1. K2CoMnS4 in P2/c: r2SCAN unit-cell volume 391.5 Å³, number of formula units Z 2
2. CaISbSr in R3m: HSE06 unit-cell volume (hexagonal axes, Z = 3) 453.9 Å³
3. BiS2Y4 in Cmcm: r²SCAN+rVV10 unit-cell volume (Z = 4) 699.4 Å³
4. Pb2SeSO6 in Pm: LDA unit-cell volume (Z = 1) 143.4 Å³
5. GeTe4Zr in Cmc2_1: vdW-DF-cx unit-cell volume 688.3 Å³, number of atoms in the cell 24, volume per atom 28.68 Å³
6. Pd in Fm-3m: PET-MAD-S 1.6 (machine-learned potential) unit-cell volume (4 atoms) 59.56 Å³, volume per atom 14.89 Å³
7. CKPTi2 in P4mm: PBEsol unit-cell volume 107.4 Å³, number of formula units Z 1
8. rock-salt CaSe in Fm-3m: PBEsol unit-cell volume (Z = 4) 201.5 Å³
9. CuNb6P2 in P-62m: TM unit-cell volume (9 atoms) 142.0 Å³, volume per atom 15.78 Å³
10. I6K2MgPb in Fm-3m: r2SCAN unit-cell volume (40 atoms) 1781 Å³
11. Mg3O4Zn in P3m1: mBEEF unit-cell volume (8 atoms) 95.10 Å³, volume per atom 11.89 Å³
12. Ni4Zn3 in R-3: r2SCAN unit-cell volume (hexagonal axes) 478.0 Å³, number of atoms in the cell 42
13. PtGeSb2TeSe4 in Cm: r2SCAN unit-cell volume (18 atoms) 468.7 Å³
14. L10 RhV: PET-OMat-S (machine-learned potential) unit-cell volume 27.40 Å³, number of formula units Z 1
15. Al2Ge2Y in P-3m1: r2SCAN unit-cell volume 103.5 Å³, number of atoms in the cell 5, volume per atom 20.70 Å³
16. InLiO in C2/m: SevenNet-0 (machine-learned potential) unit-cell volume (Z = 8) 404.0 Å³